| crystal | space group | functional | largest on-site spin moment [μB] |
|---|---|---|---|
| Ag4 B1 C23 F20 | Imm2 | r2SCAN+D4 | 0.135 |